HISS predicts that a (110) slab of Zn3Ca2Ge (space group Pmc2_1) (t_film = 3.8 Å) has a mean density of states in a window of roughly ±0.2 eV centred on EF of 0.735 states/eV per atom.
HSE06 predicts that Bi3Ca8AsO2 (space group Amm2) has a ΔHf of -1.7 eV/atom.